First-principles data

formula, symmetry, functional, remark, result
Ni2Co, Pm, r2SCAN, -, ΔE_hull 37 meV per atom; E_coh 4.66 eV atom⁻¹; N(EF) 1.14 per eV per atom; bare linear specific-heat coefficient γb 8.07 mJ/(mol K²); crystallographic density Dx 9.22 g/cm3
glassy Te0.59Sb0.17Ge0.13Se0.11, -, r2SCAN+rVV10, a learned potential made the glass, vibrational entropy at 300 K 5.82 k_B per atom; vibrational zero-point energy 19.0 meV per atom
Cu2MoS4, P-42m, r2SCAN+rVV10, -, vibrational entropy S_vib at T = 50 K 23.1 J/(mol K); vibrational entropy S_vib at T = 100 K 65.8 J/(mol K); vibrational entropy S_vib at T = 200 K 143.5 J/(mol K); vibrational entropy S_vib at T = 298 K 201.6 J/(mol K); vibrational entropy S_vib at T = 600 K 315.7 J/(mol K); vibrational entropy S_vib at T = 1000 K 402.5 J/(mol K)
TaTiSe4, P2/m, r2SCAN+rVV10, -, ΔE_hull 10 meV per atom; E_coh 5.12 eV atom⁻¹; N(EF) 0.37 per eV per atom; bare linear specific-heat coefficient γb 5.28 mJ/(mol K²); crystallographic density Dx 6.65 g/cm3; SOC-corrected formation energy -1.110 eV atom⁻¹
AgCdBeInTe4, I-4, "r2SCAN, harmonic", -, r2SCAN upper-to-lower edge frequency ratio of the lowest phonon band gap (1 if no gap) 2.22; DFT-r2SCAN zero point energy 25.8 meV per atom; vibrational contribution to the entropy at 298 K using the r²SCAN functional 338.4 J/(mol K)
Al5Ga3, Cmmm, r2SCAN, -, ΔE_hull 75 meV per atom; E_coh 3.23 eV atom⁻¹; N(EF) 0.37 per eV per atom; bare linear specific-heat coefficient γb 6.96 mJ/(mol K²); crystallographic density Dx 4.37 g/cm3
CdMgS2, Pna21, r2SCAN, -, vibrational entropy S_vib at T = 50 K 16.4 J/(mol K); vibrational entropy S_vib at T = 100 K 42.4 J/(mol K); vibrational entropy S_vib at T = 200 K 88.8 J/(mol K); vibrational entropy S_vib at T = 298 K 122.8 J/(mol K); vibrational entropy S_vib at T = 600 K 188.8 J/(mol K); vibrational entropy S_vib at T = 1000 K 238.8 J/(mol K)
GaPdIrZr, I-4m2, r2SCAN, -, ΔE_hull 64 meV per atom; E_coh 5.73 eV atom⁻¹; N(EF) 0.18 per eV per atom; bare linear specific-heat coefficient γb 1.72 mJ/(mol K²); crystallographic density Dx 11.93 g/cm3; SOC-corrected formation energy -0.786 eV atom⁻¹